DFT results

formula & symmetry & method & remark & result \\
\hline
orthorhombic Fe2CoSnC & Cmmm & r2SCAN meta-GGA & - & Sn-site Vzz 5.13 ×10²¹ V/m²; electric field gradient asymmetry η at the tin nucleus 0.45; C-site Vzz 0.31 ×10²¹ V/m²; electric field gradient asymmetry η at the carbon nucleus 0.43 \\
Sb2Te3(0001) with a TaAs(103) overlayer & - & r2SCAN+rVV10 & - & minimum interfacial distance 2.99 Å; interface dipole Δ 0.42 eV \\
trigonal H2Sb2ZrO6 & P-3m1 & HSE06+D3 & doubtful: two programs disagree under rVV10 & c-axis lattice parameter 5.714 Å \\
tetragonal BaMg2PtIn & I4mm & r2SCAN meta-GGA & - & theoretical band gap with SOC 0.00 eV \\